Computed values

Formula & Space group & Theory & Remark & Direct absorption edge (α = 1 μm⁻¹) [eV] & Calculated absorption onset relative to the band gap [eV] & Direct absorption edge (α = 10 μm⁻¹) [eV] & Direct contribution to the absorption coefficient at 589 nm [per μm] & Ideal solar cell efficiency for a 0.5 μm thick absorber with direct absorption only [%] \\
\hline
F8InLaNa2 & Pmmm, no. 47 & r2SCAN shifted to the HSE06 gap & - & 7.12 & 0.37 & 7.68 & 0.00 & 0.0 \\
Br9Cs3Tb2 & R-3c, no. 167 & r2SCAN+rVV10 shifted to the HSE06 gap & 4f levels left out & 5.33 & 0.22 & 5.40 & 0.00 & 0.0 \\
Ba4Cl10Pb & R-3m, no. 166 & r2SCAN+rVV10 shifted to the HSE06 gap & - & 5.56 & 0.05 & 5.56 & 0.00 & 0.0 \\
alpha-gallium oxide hydroxide & Pnma, no. 62 & r2SCAN shifted to the HSE06 gap & - & 5.57 & 0.11 & 6.28 & 0.00 & 0.0 \\